Computed values

crystal  symmetry  method  result
UHSeI  R3m  r2SCAN+rVV10  electrons per atom (filled shells, U 6d) 2.6; electrons per atom (filled shells, U 5f) 2.9; band centre from the valence band top (filled shells, U 5f) -0.76 eV; electrons per atom (filled shells, H 1s) 1.0; band centre from the valence band top (filled shells, H 1s) -3.96 eV; electrons per atom (filled shells, Se 4p) 4.3
monoclinic AuPSe2Y4  P2/m, no. 10  r2SCAN  electrons per atom (filled shells, Y 4d) 2.1; band centre from the Fermi level (filled shells, Y 4d) -3.00 eV; electrons per atom (filled shells, Au 5d) 9.5; band centre from the Fermi level (filled shells, Au 5d) -5.38 eV; electrons per atom (filled shells, P 3p) 4.0; band centre from the Fermi level (filled shells, P 3p) -3.08 eV
tetragonal Bi2In9Zn  P4/mmm, no. 123  r2SCAN  electrons per atom (filled shells, Bi 6s) 1.8; band centre from the Fermi level (filled shells, Bi 6s) -10.66 eV; electrons per atom (filled shells, Bi 6p) 3.1; band centre from the Fermi level (filled shells, Bi 6p) -2.56 eV
trigonal AlCs2N5O15  P3121, no. 152  r2SCAN  electrons per atom (filled shells, Cs 5p) 6.0; band centre from the valence band top (filled shells, Cs 5p) -5.40 eV; electrons per atom (filled shells, Al 3p) 0.8; band centre from the valence band top (filled shells, Al 3p) -7.60 eV; electrons per atom (filled shells, N 2p) 1.8; band centre from the valence band top (filled shells, N 2p) -7.74 eV